Ag3SF2 (space group Immm); SevenNet-l3i5 (machine-learned potential); ΔE_f -0.68 eV per atom